Q: What does r²SCAN give for Y2AuAl3 (Cm)?
A: The states at the Fermi level per eV per atom of its element (Y 4d) is 0.83, the states at the Fermi level per eV per atom of its element (Au 5d) is 0.084 and the states at the Fermi level per eV per atom of its element (Al 3p) is 0.25.

Q: What does r²SCAN give for NiSnSe (nickel tin selenide) (Pca21)?
A: The states at the Fermi level per eV per atom of its element (Ni 3d) is 0.16, the states at the Fermi level per eV per atom of its element (Sn 5s) is 0.021, the states at the Fermi level per eV per atom of its element (Sn 5p) is 0.058 and the states at the Fermi level per eV per atom of its element (Se 4p) is 0.11.

Q: What does r2SCAN+rVV10 give for Ag2PbOsCl8 (silver lead osmium chloride) (P2/m)?
A: The states at the Fermi level per eV per atom of its element (Ag 4d) is 0.083, the states at the Fermi level per eV per atom of its element (Pb 6s) is 0.031, the states at the Fermi level per eV per atom of its element (Pb 6p) is 0.029, the states at the Fermi level per eV per atom of its element (Os 5d) is 1.68 and the states at the Fermi level per eV per atom of its element (Cl 3p) is 0.11.

Q: What does r²SCAN give for HfRhCuGa (F-43m)?
A: The states at the Fermi level per eV per atom of its element (Hf 5d) is 0.89, the states at the Fermi level per eV per atom of its element (Rh 4d) is 0.45, the states at the Fermi level per eV per atom of its element (Cu 3d) is 0.22, the states at the Fermi level per eV per atom of its element (Ga 4s) is 0.029 and the states at the Fermi level per eV per atom of its element (Ga 4p) is 0.41.